First-principles data

(11-20)-oriented CuLi3Cl4 surface in No. 160, 9.5 Å slab
functional: r2SCAN+D3(BJ)
VBM depth below vacuum: 5.2 eV

(100)-oriented orthorhombic Mo5TeO16 surface
functional: r2SCAN meta-GGA
VBM depth below vacuum: 6.0 eV